Crystal  Space group  Case  Functional  Theoretical band gap [eV]
SiGeS4  I-4  1 + 1 superlattice  GW (G0W0 from r2SCAN)  4.22
Eu$_{2}$(C$_{2}$O$_{4}$)(HPO$_{3}$)$_{2}$·4H$_{2}$O  P-1, no. 2  -  DFT-r2SCAN  0.55
ZrSiS$_{4}$  I4$_{1}$/amd, no. 141  at 2 GPa  GW (G0W0 from PBE)  2.62
Cs$_{3}$SI  Pnma, no. 62  -  DFT-HSE06  2.74